Computed values

| Formula | Space group | Method | Result |
|---|---|---|---|
| Rb2Hg5S6 | No. 22 | DFT-r2SCAN | conventional cell volume (Z = 4) 1601 Å³ |
| InB5N6 | No. 8 | PET-MAD-S 1.6 (machine-learned potential) | conventional cell volume (Z = 2) 188.6 Å³ |
| C2H9N5S7 | No. 2 | rVV10 | conventional cell volume 613.3 Å³; number of formula units Z 2; volume per atom 13.33 Å³ |
| NaAu3Hf3O8 | No. 166 | DFT-r2SCAN | conventional cell volume (hexagonal axes, Z = 3) 677.7 Å³; volume per atom 15.06 Å³ |
| Ca4Hf3O10 | No. 139 | DFT-HSE06 | conventional cell volume 465.2 Å³; number of atoms in the cell 34 |
| InAl2N3 | No. 44 | DFT-PBEsol | conventional cell volume (Z = 2) 143.0 Å³ |
| YSc3GaN5 | No. 1 | DFT-PBEsol | conventional cell volume 115.9 Å³; number of atoms in the cell 10 |
| Zr6PdSb | No. 200 | DFT-r2SCAN | conventional cell volume (Z = 1) 170.0 Å³ |
| Ba2CrSeO6 | No. 225 | PBE+U | conventional cell volume (40 atoms) 526.4 Å³; volume per atom 13.16 Å³ |
| BaPb3 | Pm-3m | DFT-r2SCAN | conventional cell volume 133.0 Å³; number of atoms in the cell 4 |
| Ni2Sb2Te5 | No. 164 | r2SCAN+rVV10 | conventional cell volume (Z = 7) 1613 Å³ |
| FeOBr | No. 29 | r2SCAN+rVV10 | conventional cell volume (Z = 4) 258.1 Å³ |